Calculated properties

With r2SCAN+rVV10, we obtain for La₂Ga₂Te [#166] a resistivity–mean free path product along the worst axis of 54.3 ×10⁻¹⁶ Ω m². Calculations on W3Mo [Cm] with r2SCAN yield a compression modulus of 309 GPa. Calculations on Y₃CoO [#127] with PET-OMat-S (machine-learned potential) yield a compression modulus of 73 GPa. Calculations on Ag5BiSe6 [C2/m] with r2SCAN yield an Ag 4d contribution to N(EF) in states per eV per Ag atom of 0.21, a Bi 6s contribution to N(EF) in states per eV per Bi atom of 0.042, a Bi 6p contribution to N(EF) in states per eV per Bi atom of 0.18 and a Se 4p contribution to N(EF) in states per eV per Se atom of 0.61. With r2SCAN, we obtain for TiV₅ [#12] a resistivity–mean free path product along the worst axis of 14.8 ×10⁻¹⁶ Ω m². With r2SCAN+rVV10, we obtain for C₁₁H₁₉NO₆ [#4] a formation energy per atom of -0.44 eV/atom. Calculations on Ba2Zn6Sn3 [P-62m] with r2SCAN yield an optical dielectric constant (real part, 633 nm) of 14 and an Im(ε) at 633 nm of 27. Calculations on TaVO₄ [#65] with HSE06 yield a calculated E_gap of 2.20 eV. With PET-OMat-S (machine-learned potential), we obtain for Al2AsSb [C222] an isotropic shear modulus μ (Hill approximation) of 33.70 GPa, a Hill-averaged Young's modulus of 84.56 GPa, a Poisson's ratio (Voigt–Reuss–Hill average) of 0.255, a hardness (Vickers, empirical estimate) of 5.088 GPa, a polycrystalline longitudinal sound velocity of 5.123 km/s and an isotropic aggregate VS of 2.939 km/s. With r2SCAN, we obtain for AgCu2AsO4 [Pmn21] a min. optical phonon freq. at Γ (imag. as negative) of 50.52 1/cm. With HSE06, we obtain for CaPtSiGe₂ [#107] (+2.4% (110) biaxial strain, out-of-plane dimension fixed) a calculated E_gap of 0.00 eV. Calculations on MgBeSi2As4 [I-4] with HSE06 yield a calculated lowest direct bandgap of 1.783 eV and a mh* (harmonic average over directions) of 0.265 m_0.